At the DFT (r2SCAN) level, actinium iron cobalt silicide (Ac$_{2}$Fe$_{3}$CoSi$_{4}$) (P$\bar{4}$m2) shows an average net Bader charge per Ac atom of 1.67 e, an average net Bader charge per Fe atom of -0.13 e, an average net Bader charge per Co atom of -0.43 e and an average net Bader charge per Si atom of -0.63 e.
At the DFT (r2SCAN) level, ZrBaTeO$_{6}$ (P$\bar{3}$1c) shows an average net Bader charge per Ba atom of 1.71 e, an average net Bader charge per Zr atom of 2.67 e, an average net Bader charge per Te atom of 3.42 e and an average net Bader charge per O atom of -1.30 e.
At the DFT (r2SCAN) level, Sc$_{5}$Mg$_{4}$Cu intermetallic (P4/mmm) shows an average net Bader charge per Sc atom of 1.01 e, an average net Bader charge per Mg atom of -0.71 e and an average net Bader charge per Cu atom of -2.17 e.
According to DFT (r2SCAN), Sr$_{2}$Mg$_{2}$Au intermetallic (C2/c) has an average net Bader charge per Sr atom of 1.21 e, an average net Bader charge per Mg atom of 0.27 e and an average net Bader charge per Au atom of -2.96 e.
According to DFT (r2SCAN), yttrium ruthenium silicide (Y$_{3}$RuSi$_{3}$) (Pnma) has an average net Bader charge per Y atom of 1.57 e, an average net Bader charge per Ru atom of -1.23 e and an average net Bader charge per Si atom of -1.16 e.
According to DFT (r2SCAN), yttrium bismuth neptunium oxide (Y$_{2}$BiNpO$_{8}$) (Cmmm) has an average net Bader charge per Y atom of 2.28 e, an average net Bader charge per Bi atom of 2.23 e, an average net Bader charge per Np atom of 2.83 e and an average net Bader charge per O atom of -1.20 e.
At the DFT (r2SCAN) level, Ba2Au7As (P-4m2) shows an average net Bader charge per Ba atom of 1.43 e, an average net Bader charge per Au atom of -0.39 e and an average net Bader charge per As atom of -0.17 e.
At the r²SCAN+rVV10 level, AuVTe4 (P21/c) shows an average net Bader charge per Au atom of -0.16 e, an average net Bader charge per V atom of 1.08 e and an average net Bader charge per Te atom of -0.23 e.
At the r²SCAN+U level, cesium plutonium chloride (Cs$_{4}$PuCl$_{6}$) (Cmce) shows an average net Bader charge per Cs atom of 0.86 e, an average net Bader charge per Pu atom of 1.55 e and an average net Bader charge per Cl atom of -0.83 e.
At the DFT (r2SCAN) level, ordered Zr$_{0.5}$Ti$_{0.5}$Co (P4/mmm) shows an average net Bader charge per Zr atom of 1.31 e, an average net Bader charge per Ti atom of 1.32 e and an average net Bader charge per Co atom of -1.31 e.
At the DFT (r2SCAN) level, niobium zinc nitride (Nb$_{6}$Zn$_{6}$N) (Fd$\bar{3}$m) shows an average net Bader charge per Nb atom of 0.74 e, an average net Bader charge per Zn atom of -0.44 e and an average net Bader charge per N atom of -1.77 e.
According to DFT (r2SCAN), Na6Sn2S7 (C2/c) has an average net Bader charge per Na atom of 0.87 e, an average net Bader charge per Sn atom of 1.58 e and an average net Bader charge per S atom of -1.19 e.